formula; symmetry; method; result
CuVOTe; P4/nmm; GGA-PBE; "unit cell volume 130.6 Å³; number of formula units Z 2"
In2Ga2Te5S; Cm; r2SCAN+D3(BJ); "unit cell volume 613.1 Å³; number of formula units Z 2"
rock-salt GaN; Fm-3m; r2SCAN+SOC; unit cell volume (8 atoms) 74.98 Å³
Ba2YOsO6; Fm-3m; GGA-PBE; "unit cell volume 596.8 Å³; number of atoms in the cell 40"
VNb3C2N2; P3m1; HSE; "unit cell volume 83.54 Å³; number of atoms in the cell 8"
Ru3Rh; Pmm2; r²SCAN; "unit cell volume (4 atoms) 54.37 Å³; volume per atom 13.59 Å³"
PdPbF6; R-3; DFT-LDA; "unit cell volume (hexagonal axes, 24 atoms) 340.1 Å³; volume per atom 14.17 Å³"
Y3PtGa3Si2; P-62m; HSE; "unit cell volume (9 atoms) 172.8 Å³; volume per atom 19.20 Å³"
Ca2Ti3N5; R-3m; r²SCAN; "unit cell volume (hexagonal axes) 330.9 Å³; number of formula units Z 3"
InGaP2; R3m; r2SCAN+D3(BJ)-ATM; unit cell volume (hexagonal axes, 24 atoms) 545.5 Å³
Ba2HfO4; I4/mmm; WC; unit cell volume (14 atoms) 230.7 Å³
CoPtNi2Si4; Pmm2; PET-OMat-S (machine-learned potential); "unit cell volume (Z = 1) 99.06 Å³; volume per atom 12.38 Å³"
Zr2Co2Au; Immm; PET-OMat-S (machine-learned potential); unit cell volume (10 atoms) 165.4 Å³
TaZr4Ti3Si8; Pm; MACE-MPA-0 (machine-learned potential); "unit cell volume 260.9 Å³; number of atoms in the cell 16; volume per atom 16.31 Å³"
Lu3AlO6; Cm; GGA-PBE; "unit cell volume 280.1 Å³; number of formula units Z 2"
Cd2Be5Te7; I-4m2; r2SCAN+rVV10; "unit cell volume 716.0 Å³; number of formula units Z 2; volume per atom 25.57 Å³"